[r2SCAN] Ti₂Cr₂CN₃ (#35), +1% uniaxial strain along [001]: longest Cr–neighbour distance in the first coordination sphere = 2.171 Å, average transverse strain = -0.170 %